Calculated properties

## AlScGa2O6 [#1]
r²SCAN results
conventional cell volume: 215.6 Å³
number of formula units Z: 2

## CdZnS2 [#115]
GGA-PBE results
cell volume V: 91.46 Å³
number of formula units Z: 1

## V6Ir5AlO24 [#44]
r²SCAN+U results
unit-cell volume: 1740 Å³
number of formula units Z: 4

## SnZnSiO5 [#15]
r²SCAN results
unit cell volume: 397.6 Å³
number of formula units Z: 4
volume per atom: 12.43 Å³

## PtMg2Y [#63]
r²SCAN+rVV10 results
conventional cell volume (Z = 4): 344.6 Å³

## Cu2Ru [#225]
PET-OMat-S (machine-learned potential) results
unit cell volume (12 atoms): 187.6 Å³

## CaTiMoO6 [P312]
r²SCAN results
cell volume (Z = 1): 113.7 Å³

## spinel cadmium aluminate [#227]
r²SCAN+D3(BJ) results
cell volume: 582.5 Å³
number of formula units Z: 8